When HgCu2SiS2Se2 in Fmm2, orthorhombic is calculated with DFT (PBEsol), the minimum optical phonon frequency ω_min at the Γ point (imaginary modes negative) is 31.62 cm^-1, the directionally averaged linear coefficient of thermal expansion (CTE) at 300 K is 7.872 ×10⁻⁶ K⁻¹, the macroscopic Grüneisen parameter at 300 K is 0.955, the isobaric heat capacity at 300 K is 183.60 J/(mol K) and the entropy at 298.15 K is 280.08 J/(mol K). We ran DFT (PBEsol) on molybdenum diarsenide (MoAs2) in Cmc2_1, orthorhombic and found that its minimum optical phonon frequency ω_min at the Γ point (imaginary modes negative) is 137.9 cm^-1, its directionally averaged linear coefficient of thermal expansion (CTE) at 300 K is 7.210 ×10⁻⁶ K⁻¹, its macroscopic Grüneisen parameter at 300 K is 1.483, its isobaric heat capacity at 300 K is 70.05 J/(mol K) and its entropy at 298.15 K is 85.50 J/(mol K). We ran DFT (r2SCAN) on calcium oxide (CaO) in P6_3/mmc, hexagonal and found that its minimum optical phonon frequency ω_min at the Γ point (imaginary modes negative) is 203.9 cm^-1, its directionally averaged linear coefficient of thermal expansion (CTE) at 300 K is 8.637 ×10⁻⁶ K⁻¹, its basal-plane linear expansion coefficient α⊥ at 300 K is 7.285 ×10⁻⁶ K⁻¹, its CTE ∥ c at 300 K is 11.34 ×10⁻⁶ K⁻¹, its macroscopic Grüneisen parameter at 300 K is 1.167 and its isobaric heat capacity at 300 K is 41.74 J/(mol K). Experiment gives CaO (Fm-3m) a linear thermal expansion coefficient of 13 10⁻⁶/K (mean value up to 1200 C), a linear thermal expansion coefficient of 14 10⁻⁶/K (ceramic, 298 to 1073 K, 96.3% dense), a linear thermal expansion coefficient of 13.8 10⁻⁶/K (273 to 1973 K), a Grüneisen parameter of 1.19 and a heat capacity of 10 cal/(mol K) (298 K). When YCoC2 in Amm2 is calculated with DFT (r2SCAN), the minimum optical phonon frequency ω_min at the Γ point (imaginary modes negative) is 190.5 cm^-1, the directionally averaged linear coefficient of thermal expansion (CTE) at 300 K is 6.976 ×10⁻⁶ K⁻¹, the macroscopic Grüneisen parameter at 300 K is 1.376, the isobaric heat capacity at 300 K is 74.96 J/(mol K) and the entropy at 298.15 K is 74.80 J/(mol K). When MoRh2Al in P4/mmm, tetragonal is calculated with PET-OMAD-S (machine-learned potential), the minimum optical phonon frequency ω_min at the Γ point (imaginary modes negative) is 140.5 cm^-1, the directionally averaged linear coefficient of thermal expansion (CTE) at 300 K is 9.038 ×10⁻⁶ K⁻¹, the macroscopic Grüneisen parameter at 300 K is 2.266, the isobaric heat capacity at 300 K is 92.96 J/(mol K) and the entropy at 298.15 K is 114.16 J/(mol K). When TaAs in I41md is calculated with PET-OMAD-S (machine-learned potential), the minimum optical phonon frequency ω_min at the Γ point (imaginary modes negative) is 120.9 cm^-1, the directionally averaged linear coefficient of thermal expansion (CTE) at 300 K is 6.726 ×10⁻⁶ K⁻¹, the macroscopic Grüneisen parameter at 300 K is 1.581, the isobaric heat capacity at 300 K is 46.86 J/(mol K) and the entropy at 298.15 K is 61.62 J/(mol K). When GaAlPSb in P-4m2, tetragonal is calculated with DFT (r2SCAN), the minimum optical phonon frequency ω_min at the Γ point (imaginary modes negative) is 58.29 cm^-1, the directionally averaged linear coefficient of thermal expansion (CTE) at 300 K is 5.253 ×10⁻⁶ K⁻¹, the macroscopic Grüneisen parameter at 300 K is 0.717, the isobaric heat capacity at 300 K is 89.72 J/(mol K) and the entropy at 298.15 K is 116.48 J/(mol K). When B2CSe in I-42d, tetragonal is calculated with PET-OMAD-S (machine-learned potential), the minimum optical phonon frequency ω_min at the Γ point (imaginary modes negative) is 253.9 cm^-1, the directionally averaged linear coefficient of thermal expansion (CTE) at 300 K is 2.847 ×10⁻⁶ K⁻¹, the basal-plane linear expansion coefficient α⊥ at 300 K is 4.517 ×10⁻⁶ K⁻¹, the CTE ∥ c at 300 K is -0.494 ×10⁻⁶ K⁻¹, the macroscopic Grüneisen parameter at 300 K is 0.706 and the isobaric heat capacity at 300 K is 56.56 J/(mol K).